Simulation summary

Ba5MgAg2 (space group No. 140); DFT (r2SCAN); volume scaling exponent of the magnetic moment -0.12; bulk modulus 16.1 GPa
Ba4Co6F19 (space group C2); r²SCAN+U; volume scaling exponent of the magnetic moment -0.01; bulk modulus 65.1 GPa
V2CrPt9 (space group No. 123); DFT (r2SCAN); volume scaling exponent of the magnetic moment 1.27; bulk modulus 249 GPa
La8CoSn2 (space group No. 12); DFT (r2SCAN); volume scaling exponent of the magnetic moment 10.6; bulk modulus 41.7 GPa
CaFeO2 (space group No. 113); r²SCAN+U; volume scaling exponent of the magnetic moment 0.09; bulk modulus 97.9 GPa
Ni2Rh3Pt4 (space group No. 12); DFT (r2SCAN); volume scaling exponent of the magnetic moment 3.08; bulk modulus 240 GPa
Cr2P3O10 (space group No. 11); r²SCAN+U; volume scaling exponent of the magnetic moment 0.08; bulk modulus 108 GPa
Zr3Au4Ga2 (space group C2/m); DFT (r2SCAN); volume scaling exponent of the magnetic moment 6.50; bulk modulus 135 GPa